Calculated properties

| Compound | Symmetry | Functional | Result |
|---|---|---|---|
| Cd3 Cl16 Ge5 | No. 8 | r2SCAN+rVV10 | number of electrons in occupied 4d states per Cd atom 10; mean energy of the filled cadmium 4d states measured from the valence band edge -7.54 eV; number of electrons in occupied 4s states per Ge atom 1.9; mean energy of the filled germanium 4s states measured from the valence band edge -5.46 eV; number of electrons in occupied 4p states per Ge atom 1.5; number of electrons in occupied 3p states per Cl atom 5.5 |
| cadmium metatantalate (CdTa2O6) | No. 12 | MACE-MPA-0 (machine-learned potential) | Hill-averaged shear modulus G_H 45.22 GPa; Hill Young's modulus E_H 118.3 GPa; ν_VRH 0.308; polycrystalline longitudinal sound velocity 4.649 km s⁻¹; speed of sound (shear waves, polycrystal) 2.447 km s⁻¹; Debye temperature Θ_D from the average sound velocity 338.6 K |